Crystal & Space group & System & Theory & Remark & Result & observed \\
\hline
Zn$_{2}$AuAgY$_{4}$ & #25 & - & vdW-DF-C09 & - & density of states within about 0.2 eV of the Fermi level 0.748 states/eV per atom & - \\
Al$_{6}$CoGe$_{2}$ & #174 & uniaxial strain ε = -3% along [11$\bar{2}$0] & r²SCAN & - & density of states within about 0.2 eV of the Fermi level 0.317 states/eV per atom; energy relative to the unstrained cell 3.933 meV/atom; uniaxial stress, positive in tension -2.123 GPa & - \\
hcp Cu & - & - & optB88-vdW & - & density of states within about 0.2 eV of the Fermi level 0.315 states/eV per atom; mean Fermi velocity 10.04 10⁵ m/s; shear modulus (Hill average) 49.88 GPa; Young's modulus (Hill average) 134.8 GPa; energy relative to the fcc structure 5.67 meV/atom; Poisson's ratio (Hill average) 0.352 & Cu (fcc, Fm-3m): shear modulus = 44 GPa; Cu (phase not stated): Young's modulus = 116 GPa (172 K, storage modulus, DMA reference material), Poisson's ratio = 0.339 (120 K) \\
Ge$_{3}$Si$_{2}$C & #119 & +1% (001) biaxial strain, out-of-plane dimension fixed & GGA-PBEsol & - & density of states within about 0.2 eV of the Fermi level 0.055 states/eV per atom; energy relative to the unstrained cell 2.412 meV/atom; mean in-plane stress, positive in tension 2.167 GPa & - \\
L12 PdCu3 & Pm-3m & - & LDA & - & density of states within about 0.2 eV of the Fermi level 0.392 states/eV per atom; mean Fermi velocity 6.799 10⁵ m/s & - \\
K2CuO2 & I4/mmm & (110) surface, 10.9 Å film & PBEsol+U & - & density of states within about 0.2 eV of the Fermi level 0.559 states/eV per atom; spin polarisation near the Fermi level -99.54 %; largest spin moment on one atom 0.390 μB & - \\
BaSrRu2O6 & Imm2 & +1.5% uniaxial strain along [001], other dimensions held & GGA-PBEsol & - & density of states within about 0.2 eV of the Fermi level 0.492 states/eV per atom; spin polarisation near the Fermi level -10.59 %; largest spin moment on one atom 1.192 μB; energy relative to the unstrained cell 2.345 meV/atom; uniaxial stress, positive in tension 4.226 GPa & - \\
zeta′-SnAu$_{5}$ & - & (10$\bar{1}$0) face, thickness t = 4.4 Å & GGA-PBEsol & doubtful & density of states within about 0.2 eV of the Fermi level 0.297 states/eV per atom & - \\